Crystal & Space group & Functional & Unit cell volume [Å³] & Number of atoms in the cell & Volume per atom [Å³] \\
\hline
Zr$_5$In & #189 & mBEEF & 136.1 & 6 & 22.68 \\